Measured properties

Experiments find that UAs2 (P4/nmm, powder) has a Sommerfeld coefficient of 5.7 mJ/(mol K²).

Experiments find that LaSb (Fm-3m, NaCl type) has a Sommerfeld coefficient of 0.8 mJ/(mol K²).